Calculated properties

SrTiO₃ (P2₁/m, #11) / r²SCAN / band edge's slope at 300 K (valence edge at a fixed lattice) 0.51 meV/K / band edge's zero point shift (valence edge at a fixed lattice) 337 meV / band edge's shift at 300 K (valence edge at a fixed lattice) 423 meV
AgIn₅Te₄Se₄ (P-42m, #111) / r²SCAN (remark: By 300 K the gap moves by over half of itself, which is too much for a theory of second order) / band edge's slope at 300 K (valence edge at a fixed lattice) 0.26 meV/K / band edge's zero point shift (valence edge at a fixed lattice) 29 meV / band edge's shift at 300 K (valence edge at a fixed lattice) 93 meV